Task: estimate the r²SCAN result for CuIrNiSr (R3m) (remark: metallic, and in good metals electrons carry most of the heat).
Answer: B/G 2.46, speed of longitudinal sound waves 4.07 km s⁻¹, speed of sound (transverse waves) 2.09 km s⁻¹, average sound velocity 2.34 km s⁻¹, characteristic Debye temperature Θ 259 K and glass limit of κ<sub>lat</sub> 0.63 W m-1 K-1

Task: estimate the r²SCAN result for PtY<sub>4</sub>AsSe<sub>2</sub> (P2/m) (remark: metallic, and in good metals electrons carry most of the heat).
Answer: B/G 1.96, speed of longitudinal sound waves 4.38 km s⁻¹, speed of sound (transverse waves) 2.41 km s⁻¹, average sound velocity 2.69 km s⁻¹, characteristic Debye temperature Θ 275 K and glass limit of κ<sub>lat</sub> 0.61 W m-1 K-1

Q: What does r²SCAN give for BiYO<sub>2</sub>S (P2<sub>1</sub>/m)?
A: The B/G is 2.54, the speed of longitudinal sound waves is 4.53 km s⁻¹, the speed of sound (transverse waves) is 2.30 km s⁻¹, the average sound velocity is 2.58 km s⁻¹, the characteristic Debye temperature Θ is 291 K and the glass limit of κ<sub>lat</sub> is 0.73 W m-1 K-1.

Q: What does r2SCAN+rVV10 give for GaScTe<sub>3</sub> (Pnma)?
A: The B/G is 1.68, the speed of longitudinal sound waves is 3.03 km s⁻¹, the speed of sound (transverse waves) is 1.74 km s⁻¹, the average sound velocity is 1.94 km s⁻¹, the characteristic Debye temperature Θ is 182 K and the glass limit of κ<sub>lat</sub> is 0.36 W m-1 K-1.